First-principles data

Formula  Space group  Functional  Magnetic moment [μB/formula unit]
Gd2PbGe2  P4/mbm  PBE+U  0.00